With PET-OMat-S (machine-learned potential), we obtain for intermetallic Co$_2$Pt$_2$Cu (Imm2) a shear modulus (Hill average) of 68.47 GPa, a Young's modulus (Hill average) of 183.8 GPa, a Poisson's ratio (Hill average) of 0.343, a longitudinal speed of sound in a polycrystal of 4.457 km/s, a transverse speed of sound in a polycrystal of 2.181 km/s and an elastic Debye temperature of 308.7 K. Calculations on CsCaBiBr6 (P-31c) with PET-OMAD-S (machine-learned potential) yield a shear modulus (Hill average) of 2.25 GPa, a Young's modulus (Hill average) of 6.12 GPa, a highest zone-centre vibration of the computed cell of 217.5 cm⁻¹, an energy relative to the P312 order of -0.055 meV/atom, a Poisson's ratio (Hill average) of 0.360 and a longitudinal speed of sound in a polycrystal of 1.645 km/s. Calculations on hafnium platinum germanide (HfPtGe) (P-62m) with PET-MAD-S 1.6 (machine-learned potential) (remark: doubtful: the cell is unstable against strain in DFT) yield a shear modulus (Hill average) of 53.15 GPa, a Young's modulus (Hill average) of 143.9 GPa, a Poisson's ratio (Hill average) of 0.354, a longitudinal speed of sound in a polycrystal of 4.020 km/s, a transverse speed of sound in a polycrystal of 1.911 km/s and an elastic Debye temperature of 249.1 K. Calculations on Zn2Cd3Se3Te2 (R3m) with SevenNet-0 (machine-learned potential) yield a shear modulus (Hill average) of 13.14 GPa, a Young's modulus (Hill average) of 35.70 GPa, an elastic constant C11 of 61.77 GPa, an elastic constant C12 of 32.10 GPa, an elastic constant C13 of 30.03 GPa and an elastic constant C33 of 69.53 GPa. Calculations on rubidium silver tin chloride (RbAgSnCl$_6$) (P312) with PET-OMat-S (machine-learned potential) yield a shear modulus (Hill average) of 3.36 GPa, a Young's modulus (Hill average) of 9.19 GPa, an elastic constant C11 of 22.81 GPa, an elastic constant C12 of 15.06 GPa, an elastic constant C13 of 8.27 GPa and an elastic constant C33 of 10.38 GPa. Calculations on BaNbRhO6 (P312) with DFT (PBEsol) yield a shear modulus (Hill average) of 32.01 GPa, a Young's modulus (Hill average) of 86.15 GPa, an elastic constant C11 of 176.7 GPa, an elastic constant C12 of 97.41 GPa, an elastic constant C13 of 61.21 GPa and an elastic constant C33 of 100.3 GPa. Calculations on Ba$_2$Cd$_2$SeS$_3$O$_{16}$ (P1) with MACE-MPA-0 (machine-learned potential) yield a shear modulus (Hill average) of 22.12 GPa, a Young's modulus (Hill average) of 56.69 GPa, a highest zone-centre vibration of the computed cell of 1075 cm⁻¹, an energy of mixing from BaCdS2O8 and BaCdSe2O8 in the R-3 structure of 1.500 meV/atom, a Poisson's ratio (Hill average) of 0.281 and a longitudinal speed of sound in a polycrystal of 4.054 km/s. Calculations on ordered Ba$_2$MgSb$_{1.5}$As$_{0.5}$ (Cm) with DFT (PBEsol) yield a shear modulus (Hill average) of 19.00 GPa, a Young's modulus (Hill average) of 47.97 GPa, a Poisson's ratio (Hill average) of 0.262, a longitudinal speed of sound in a polycrystal of 3.497 km/s and a transverse speed of sound in a polycrystal of 1.985 km/s. Calculations on rubidium silver zirconium fluoride (RbAgZrF$_6$) (P312) with PET-MAD-S 1.6 (machine-learned potential) yield a shear modulus (Hill average) of 6.74 GPa, a Young's modulus (Hill average) of 18.45 GPa, an elastic constant C11 of 40.25 GPa, an elastic constant C12 of 31.46 GPa, an elastic constant C13 of 16.52 GPa and an elastic constant C33 of 22.98 GPa. With MACE-MPA-0 (machine-learned potential), we obtain for lanthanum tantalum niobium oxide (La$_5$TaNbO$_{12}$) (C2) a shear modulus (Hill average) of 48.25 GPa, a Young's modulus (Hill average) of 128.6 GPa, a highest zone-centre vibration of the computed cell of 636.4 cm⁻¹, an energy of mixing from La5Nb2O12 and La5Ta2O12 in the C2/m structure of -9.852 meV/atom, a Poisson's ratio (Hill average) of 0.333 and a longitudinal speed of sound in a polycrystal of 5.476 km/s. Calculations on ordered ZnS$_{0.625}$Se$_{0.25}$Te$_{0.125}$ (P3m1) with Stillinger-Weber (force field) yield a shear modulus (Hill average) of 34.20 GPa, a Young's modulus (Hill average) of 91.76 GPa, an elastic constant C11 of 156.9 GPa, an elastic constant C12 of 79.46 GPa, an elastic constant C13 of 66.36 GPa and an elastic constant C33 of 134.5 GPa. With PET-OMat-S (machine-learned potential), we obtain for GaSbO$_4$ (C2/m) a shear modulus (Hill average) of 49.54 GPa, a Young's modulus (Hill average) of 133.6 GPa, a Poisson's ratio (Hill average) of 0.348, a longitudinal speed of sound in a polycrystal of 6.241 km/s, a transverse speed of sound in a polycrystal of 3.011 km/s and an elastic Debye temperature of 429.2 K. With MACE-MPA-0 (machine-learned potential), we obtain for ordered In$_{0.8}$Al$_{0.2}$Sb (R3m) a shear modulus (Hill average) of 17.90 GPa, a Young's modulus (Hill average) of 46.98 GPa, an elastic constant C11 of 71.01 GPa, an elastic constant C12 of 29.42 GPa, an elastic constant C13 of 24.03 GPa and an elastic constant C33 of 78.38 GPa. With MACE-MPA-0 (machine-learned potential), we obtain for barium tantalum oxide (BaTa$_4$O$_6$) (P4/mmm) a shear modulus (Hill average) of 81.39 GPa, a Young's modulus (Hill average) of 213.9 GPa, an elastic constant C11 of 353.0 GPa, an elastic constant C12 of 133.4 GPa, an elastic constant C13 of 143.5 GPa and an elastic constant C33 of 220.2 GPa. With MACE-MPA-0 (machine-learned potential), we obtain for ordered Ge$_{0.5}$Si$_{0.5}$O$_2$ (Cmmm) a shear modulus (Hill average) of 166.9 GPa, a Young's modulus (Hill average) of 408.4 GPa, a Poisson's ratio (Hill average) of 0.223, a longitudinal speed of sound in a polycrystal of 9.547 km/s, a transverse speed of sound in a polycrystal of 5.700 km/s and an elastic Debye temperature of 907.3 K. Calculations on hafnium niobium vanadium sulfide (Hf$_2$NbV$_5$S$_{12}$) (P1) with MACE-MPA-0 (machine-learned potential) yield a shear modulus (Hill average) of 28.21 GPa, a Young's modulus (Hill average) of 70.89 GPa, a highest zone-centre vibration of the computed cell of 388.4 cm⁻¹, a Poisson's ratio (Hill average) of 0.256, a longitudinal speed of sound in a polycrystal of 4.328 km/s and a transverse speed of sound in a polycrystal of 2.477 km/s.